intermetallic Sc2Co2Ni15 [R-3m] by DFT (r2SCAN) → volume per atom 11.8 Å3/atom
Sr2Ge3O8 [C2/m] by hybrid DFT (HSE06) → theoretical VBM–CBM gap 4.72 eV
HoCuSb2 (holmium copper antimonide) [P4/nmm] by DFT (r2SCAN) → electrical resistivity at 300 K 20.0 micro-ohm cm
bismuth tetroxide [Pnna] by DFT (r2SCAN) → average Bader volume per Bi atom 16.2 Å^3, average Bader volume per O atom 14.2 Å^3
La2B5 [C2/c] by DFT (r2SCAN) → modulus of rigidity (G) 58.5 GPa, Young's modulus E 148 GPa, Poisson ratio 0.26, mass density 5.48 g/cm³, modulus of hydrostatic compression 102 GPa, universal elastic anisotropy index 5.7
Ni3FeSe4 (nickel iron selenide) [P-43m] by r²SCAN+U and HSE06 → k²_max (thickness-shear mode) 5.3 %, max. e31,f (clamped film) 0.38 C m⁻², largest energy harvesting figure of merit e31,f²/ε 1.5 GPa
intermetallic La6Mg2CoRu [Fm-3m] by DFT (r2SCAN) → ε1 at 633 nm -5.7, imaginary part of the relative permittivity at 633 nm 14
Ba2CaB6O12 [R-3c], (0001) facet, outermost layer Ba, subsurface B3O6 by DFT (r2SCAN) → surface energy γ 0.49 J m⁻²